HSE06 gives N_S in ordered AgIn0.5Ga0.5S2 (I-4) a transition level above valence band (0/-1) of 0.61 eV and a transition level below conduction band (0/-1) of 1.22 eV.
r2SCAN+rVV10 gives Ni4Bi2S (P63/mmc) a net magnetic moment of 0.0 μB/atom.